Computed values

Formula; Symmetry; Theory; Heat capacity C_v at 50 K [J/(mol K)]; Heat capacity C_v at 100 K [J/(mol K)]; Heat capacity C_v at 200 K [J/(mol K)]; Heat capacity C_v at 298 K [J/(mol K)]; Heat capacity C_v at 600 K [J/(mol K)]; Heat capacity C_v at 1000 K [J/(mol K)]
orthorhombic Nb₂Co₇; Fmmm; r2SCAN; 46.8; 128.7; 190.8; 207.9; 220.5; 223.2